Computed values

Crystal, Symmetry, Method, Calculated non-polar reference's band gap [eV]
ZnTa2O6, "Imm2, no. 44", DFT-r2SCAN, 3.44